{"formula": "CoZrGe2Si2", "sg": "C2", "xc": "DFT-PBEsol", "volume of the conventional unit cell (Z = 2) [Å³]": 180.0}
{"formula": "Zr2Sr2As3Cl3", "sg": "Amm2", "xc": "PET-OMAD-S (machine-learned potential)", "conventional cell volume (Z = 2) [Å³]": 511.3}
{"formula": "rock-salt GaN", "sg": "Fm-3m", "xc": "DFT-PBE", "unit cell volume (Z = 4) [Å³]": 77.80}
{"formula": "ZnTlCsB2O5", "sg": "P21/c", "xc": "DFT-r2SCAN", "cell volume V [Å³]": 655.6, "number of atoms in the cell": 40}
{"formula": "rock-salt ScSb", "sg": "Fm-3m", "xc": "r2SCAN+rVV10", "conventional cell volume (8 atoms) [Å³]": 201.2}
{"formula": "Ag3LiNa2C6", "sg": "R32", "xc": "DFT (LDA)", "volume of the unit cell (hexagonal axes) [Å³]": 655.4, "number of atoms in the cell": 36, "volume per atom [Å³]": 18.21}
{"formula": "Ti3ScN5", "sg": "Cm", "xc": "DFT-r2SCAN", "volume of the unit cell (18 atoms) [Å³]": 205.4, "volume per atom [Å³]": 11.41}
{"formula": "Ag4Br3Cl", "sg": "Pm-3m", "xc": "DFT-PBE", "cell volume V [Å³]": 194.0, "number of formula units Z": 1, "volume per atom [Å³]": 24.25}
{"formula": "Sn16In31WS16", "sg": "P2", "xc": "r2SCAN+rVV10", "volume of the conventional unit cell [Å³]": 1935, "number of atoms in the cell": 64, "volume per atom [Å³]": 30.24}
{"formula": "CaK2SiO4", "sg": "I-42m", "xc": "SevenNet-0 (machine-learned potential)", "unit cell volume (16 atoms) [Å³]": 266.7, "volume per atom [Å³]": 16.67}
{"formula": "rock-salt SnTe", "xc": "optB86b-vdW", "unit cell volume [Å³]": 257.0, "number of atoms in the cell": 8}
{"formula": "α-quartz SiO2", "xc": "r2SCAN+D3(BJ)-ATM", "volume of the conventional unit cell (Z = 3) [Å³]": 111.5}
{"formula": "K2SnSbCl", "sg": "P3m1", "xc": "r2SCAN+rVV10", "unit-cell volume [Å³]": 169.0, "number of atoms in the cell": 5}
{"formula": "Ir7Sc", "sg": "Fm-3m", "xc": "DFT-r2SCAN", "unit cell volume [Å³]": 464.6, "number of atoms in the cell": 32}
{"formula": "CaCrF4", "sg": "P4/mcc", "xc": "r2SCAN+U", "cell volume [Å³]": 167.8, "number of formula units Z": 2}
{"formula": "GaCo2Fe8", "sg": "C2/m", "xc": "DFT-r2SCAN", "volume of the unit cell (22 atoms) [Å³]": 258.9}
{"formula": "In2TeSe", "sg": "P2/m", "xc": "vdW-DF2", "unit-cell volume [Å³]": 303.5, "number of formula units Z": 2}
{"formula": "C14 Zn2Ti", "xc": "DFT-r2SCAN", "cell volume (Z = 4) [Å³]": 177.5}
{"formula": "Ga2InBaGe", "sg": "Imm2", "xc": "DFT-PBEsol", "cell volume (10 atoms) [Å³]": 239.5, "volume per atom [Å³]": 23.95}
{"formula": "RuSn2HfBa4O12", "sg": "R-3m", "xc": "MACE-MPA-0+D3(BJ) (machine-learned potential)", "cell volume V (hexagonal axes) [Å³]": 896.2, "number of atoms in the cell": 60}
{"formula": "Mo2WSi6", "sg": "C222", "xc": "DFT-r2SCAN", "volume of the unit cell (Z = 2) [Å³]": 239.6, "volume per atom [Å³]": 13.31}
{"formula": "AuMn4SiC2", "sg": "P-6m2", "xc": "DFT-r2SCAN", "unit cell volume (8 atoms) [Å³]": 90.88}
{"formula": "ZnDyCsTe3", "sg": "Cmcm", "xc": "revTPSS", "unit cell volume [Å³]": 870.7, "number of formula units Z": 4, "volume per atom [Å³]": 36.28}
{"formula": "Zn2IrTi", "sg": "Pmmn", "xc": "DFT-r2SCAN", "cell volume (8 atoms) [Å³]": 113.9}